DFT results

| crystal | method | remark | refractive index at 633 nm |
|---|---|---|---|
| amorphous Zn13.8In12.2Zr10.2Ga4.5O59.3 | r2SCAN with HSE06's shift | a learned potential made the glass | 2.071 |
| amorphous Sn58In42 oxide | r2SCAN with HSE06's shift | a learned potential made the glass | 2.088 |
| amorphous Si:H (38 at.% H, density 1.868 g/cm³) | r2SCAN with HSE06's shift | a learned potential made the glass; this method failed a lab check: refractive index | 3.172 |
| amorphous Sn42Ge30In28 oxide | r2SCAN with HSE06's shift | a learned potential made the glass | 2.025 |
| amorphous IGZO (In:Ga:Zn = 38:36:26) | r2SCAN with HSE06's shift | a learned potential made the glass | 2.053 |